DFT results

crystal; symmetry; system; method; remark; result; measured
P7 Sr1; P2_1/c; -; r²SCAN; -; "mean Bader basin volume (Sr) 19.3 Å³; mean Bader basin volume (P) 22.5 Å³"; -
V(C4O4)(OH)·3H2O; P-1; -; r2SCAN + spin-orbit coupling; -; spin magnetisation 0.12 T; -
strontium metatantalate (SrTa2O6); P4/mmm; +2% biaxial strain in the (001) plane, other dimensions held; PBEsol; -; "onset of strong absorption (10 per μm) 3.239 eV; reflectance at 589 nm 18.42 %; refractive index at 589 nm 2.504; extinction coefficient at 589 nm 0.000; refractive index at 193 nm 0.920; extinction coefficient at 193 nm 0.886"; -
As1 In2 N1; P2_1; -; r2SCAN+rVV10; -; "density 6.09 g/cm³; energy above competing phases 67 meV/atom; cohesive energy 3.48 eV/atom; states at Fermi level 0.00 per eV per atom"; -
Ca3 Cu7 Mg1 Zn1; R-3m; R-3m order with 0% unlike pairs; r²SCAN; -; "density of states within about 0.4 eV of the Fermi level 0.464 states/eV per atom; energy relative to the R3m order 5.246 meV/atom"; -
Mn1 Pd3 Pt1; Cmcm; -; r²SCAN; -; "electrons per atom (filled shells, Mn 3d) 5.4; band centre from the Fermi level (filled shells, Mn 3d) -2.89 eV; electrons per atom (filled shells, Pd 4d) 9.4; band centre from the Fermi level (filled shells, Pd 4d) -2.59 eV; electrons per atom (filled shells, Pt 5d) 9.0; band centre from the Fermi level (filled shells, Pt 5d) -2.82 eV"; -
C6 Mo1 Ti5; C2/m; -; r²SCAN; -; "reflectance (450 nm) 48 %; reflectance (550 nm) 46 %; reflectance (633 nm) 43 %; reflectance (650 nm) 43 %"; -
Lu2 Ni1 O6 V1; R-3; -; MACE-MPA-0 (machine-learned potential); -; "elastic constant C44 44.98 GPa; Poisson's ratio (Hill average) 0.326; longitudinal speed of sound in a polycrystal 5.192 km/s; transverse speed of sound in a polycrystal 2.640 km/s; elastic Debye temperature 388.8 K"; -
AgCl; P42/mnm; (110) surface, 12.5 Å film; HSE06; doubtful: the cells may differ in a second way, such as a distortion that only some of them made, so their differences needn't come from the stated change; surface ionization energy 7.26 eV; AgCl (Fm-3m): surface ionisation energy = 7.55 eV (UPS)
amorphous Si55Y36Mg9 oxide; -; -; r2SCAN+rVV10; a learned potential made the glass; density 3.59 g/cm³; -
S2 Sc3 Se2; C2/m; (3 1 -1) facet; PBEsol; -; work function 3.98 eV; -
Ba2 Li2 S5 Th1; C2/m; -; r2SCAN+rVV10; -; volume 24.7 Å³ per atom; -